r2SCAN+rVV10 run on monoclinic K2ReI6 (space group P2_1/c, monoclinic) finished: average self-force constant of K = 20 N/m, average self-force constant of Re = 177 N/m, average self-force constant of I = 62 N/m
r2SCAN+rVV10 shifted to the HSE06 gap run on monoclinic KOH·4H2O (space group P2_1/c, monoclinic) finished: refractive index in the long-wavelength limit = 1.45, clamped-ion dielectric permittivity ε(∞) = 2.11, optical constant n at 589 nm = 1.46, long-wavelength Δn = 0.025, Δn at 589 nm = 0.026, Abbe number (νd) = 79
r2SCAN+rVV10 run on Rb2ZnU2S6 (space group C2/m) finished: theoretical energy gap Eg in the insulating spin channel = 3.10 eV
r2SCAN+U run on rhombohedral LaFeO3 (space group R-3c) finished: D_calc = 6.63 g/cc; vs measured: LaFeO3 (orthorhombic, Pnma): density 6.63 g/cm³
hybrid DFT (HSE06) run on chalcopyrite CuAlSe2 (space group I-42d, tetragonal), Al_i finished: (1-/1+) charge transition level above the VBM = 1.89 eV, (1-/1+) charge transition level below the CBM = 0.39 eV
DFT (r2SCAN) run on ZnGaAlS4 (space group I-4) finished: elastic tensor component C11 = 74.0 GPa, elastic tensor component C12 = 35.5 GPa, elastic tensor component C13 = 40.5 GPa, elastic tensor component C33 = 81.8 GPa, elastic tensor component C44 = 44.8 GPa, elastic tensor component C66 = 43.7 GPa
DFT (r2SCAN) run on tetragonal SrAl2Sn2 (space group I4/mmm, tetragonal) finished: intensity reflection coefficient at 450 nm = 62 %, intensity reflection coefficient at 550 nm = 60 %, intensity reflection coefficient at 633 nm = 52 %, intensity reflection coefficient at 650 nm = 51 %
hybrid DFT (HSE06) run on O in place of N at the interface of TiN(111) on GaN(10-10), 3.03×10¹⁴ per cm² (remark: a lone dopant may differ; an idealized interface; the same calculation in r2SCAN failed its lab check on Si and Ge) finished: electron Schottky barrier height = 0.85 eV, p-type Schottky barrier height = 2.35 eV